DFT results

| Compound | Symmetry | Functional | Remark | Result |
|---|---|---|---|---|
| ZrCuGaGe | P4/nmm | DFT (r2SCAN) | - | unscreened plasma energy of the conduction electrons 5.31 eV; minimum principal-axis bare plasma energy ħω_p,min 4.91 eV; lowest volume plasmon energy Ep 16.47 eV; percentage of solar radiation absorbed by an opaque slab 41 %; visible transmittance T_vis at a film thickness of 10 nm 31 %; hyperbolic window width 0.00 eV |
| Pd3Au | Pmmn | DFT (r2SCAN) | - | palladium 4d occupation number per atom 9.3; Pd 4d-band center vs. EF (occupied states) -2.23 eV; gold 5d occupation number per atom 9.7; Au 5d-band center vs. EF (occupied states) -3.88 eV |
| crystalline VZrC2 on amorphous HfO2 with 4.5 O/nm² between them | - | DFT (r2SCAN) | a learned potential made the glass | vacuum WF of the gate electrode with the dielectric removed 4.665 eV |
| Pb5CdSe3Te3 | P3m1 | MACE-MPA-0 (machine-learned potential) | - | volume 31.6 Å^3/atom |